Computed values

Y2Ir2Cd (Immm) by r2SCAN → magnetic moment 0.00 μB per formula unit
V5O11 (P-1) by r2SCAN → total spin moment 3.00 μB/formula unit
Mg$_{5}$Mo$_{4}$Re$_{2}$O$_{24}$ (P$\bar{1}$) by r2SCAN → magnetic moment 0.00 μB per formula unit
Ce$_{2}$InS$_{5}$ (Pbam) by r2SCAN → magnetic moment 0.00 μB/formula unit
Y2Au6Cd (I4/mmm) by r2SCAN → total magnetic moment per formula unit 0.00 μB
CaBe2Ge2-type BaPt$_{2}$As$_{2}$ by r2SCAN → magnetic moment 0.00 μB per formula unit
ZnAu$_{2}$O$_{4}$ (C2/m) by r2SCAN → total spin moment 0.00 μB/formula unit
MgSnF4 (P-1) by r2SCAN+rVV10 → total magnetic moment 0.00 μB per formula unit